Simulation summary

* Sn3Ni2Sc2 (Cmcm): DFT (r2SCAN) nearest-neighbour bond length d(Ni–Sn) 2.52 angstrom, nearest-neighbour bond length d(Sc–Ni) 2.73 angstrom, nearest-neighbour bond length d(Sc–Sn) 3.03 angstrom